Calculated properties

Q: What does PET-OMat-S (machine-learned potential) give for Cd₄SSeTe₂ in Fmm2?
A: The relative energy vs. Pmm2 ordering is -0.837 meV atom⁻¹.